When a neutral vacant In site (VIn) (site 3 of 4) in In2Ga2PSb3 (Cm, monoclinic) (cell size N_atoms = 48) is calculated with r2SCAN, the average outward relaxation of the first-neighbor shell around the defect is -0.457 Å and the greatest distance moved by any host atom is 0.494 Å.
We ran r2SCAN on potassium copper chromium selenide (KCuCrSe3) (P21/m, monoclinic) and found that its current spin polarization is -6 %.
We ran r²SCAN+rVV10 on In23.1Ga11.7Ge4.3O60.9 glass (remark: a learned potential made the glass) and found that its Cahill–Pohl κ_min at room temperature is 0.93 W/(m·K), its high-temperature k_min from the Cahill model is 1.0 W/(m·K), its longitudinal elastic wave speed is 5.05 km s⁻¹ and its transverse sound velocity vt is 2.60 km s⁻¹.
When barium mercury tungsten oxide (Ba2HgWO6) (C2/m, monoclinic) is calculated with r2SCAN, the calculated bandgap is 2.4 eV.
We ran r²SCAN+rVV10 on CH3NH3SnI3 (Pm, monoclinic) and found that its effective mass mn* for electrons 3° away from the a axis is 0.12 m_e, its electron effective mass me* along the b direction is 0.31 m_e and its electron effective mass in a direction tilted 3 degrees from the perpendicular to the ab plane is 0.58 m_e.
When platinum palladium germanide (PtPdGe2) (Pmn21, orthorhombic) ((001) biaxial strain, ε = +0.75%) is calculated with rev-vdW-DF2, the density of electronic states g(E) within roughly 0.2 eV on either side of the Fermi level is 0.268 states/eV per atom.
We ran r²SCAN+rVV10 on KAl2(PO4)2(OH)·4H2O (Pba2) and found that its intralayer electron effective mass is 0.55 m_e, its m*_DOS (electrons) is 0.54 m_e, its conduction band effective density of states Nc at room temperature is 1e+19 cm⁻³, its energy separation to the next conduction band is 1.22 eV, its hole effective mass is 18 m_e and its effective mass of holes within the layers is 19 m_e.
When Si on the Zn site (SiZn) in BaZn2Si2O7 (Cmcm, orthorhombic) (at the chemical potential limit most favorable to the defect) is calculated with r²SCAN with HSE06 band edges (remark: further charges may be stable), the formation energy in the +2 charge state with the Fermi level at the valence band maximum is -5.21 eV and the formation energy in the 0 charge state with the Fermi level at the valence band maximum is 3.45 eV.
We ran r2SCAN on the Ti-Ni-Zn compound Ti5Ni2Zn4 (Pbam, orthorhombic) and found that its unscreened plasma frequency is 2.49 eV, its square root of the mean-square Fermi velocity is 2.31 ×10⁵ m/s, its ρ0λ product is 21.7 ×10⁻¹⁶ Ω m², its smallest intraband plasma frequency is 1.10 eV, its largest intraband plasma frequency is 3.70 eV and its resistivity × MFP along the best axis is 11.4 ×10⁻¹⁶ Ω m².
We ran r2SCAN on the (110) face of platinum germanide (Pt3Ge2) (Cmcm, orthorhombic) and found that its CO adsorption energy (r2SCAN) is -1.02 eV.
When SrMg2BiSb (P3m1) is calculated with r²SCAN+rVV10, the CBM effective mass is 0.32 m_e.
When palladium indium phosphide (Pd5InP) (P4/mmm, tetragonal) is calculated with r2SCAN, the real part of the dielectric constant at a wavelength of 633 nm is -5.6 and the ε″(633 nm) is 25.